Computed values

Formula & Symmetry & Functional & Result \\
\hline
C5H11Cl2O3V & P-1 & r²SCAN+rVV10 & mean atoms-in-molecules (AIM) charge on V 2.14 e; mean atoms-in-molecules (AIM) charge on H 0.04 e; mean atoms-in-molecules (AIM) charge on C 0.27 e; mean atoms-in-molecules (AIM) charge on O -0.94 e; mean atoms-in-molecules (AIM) charge on Cl -0.57 e \\
TaSbO$_{5}$ & C2/c, No. 15 & DFT (r2SCAN) & mean atoms-in-molecules (AIM) charge on Ta 3.07 e; mean atoms-in-molecules (AIM) charge on Sb 3.20 e; mean atoms-in-molecules (AIM) charge on O -1.25 e \\